Calculated properties

DFT (r2SCAN) predicts that Zr2SnN (R-3m) has a CIELAB lightness L* of 76, an a* coordinate in CIELAB color space of 0.00, a yellowness (b*) of 1 and a CIE 1976 a,b chroma of 1.
DFT (r2SCAN) gives ordered Mg0.6Zn0.4 (P4_2/mnm) a CIELAB lightness L* of 93, an a* coordinate in CIELAB color space of -1, a yellowness (b*) of 0.00 and a CIE 1976 a,b chroma of 1.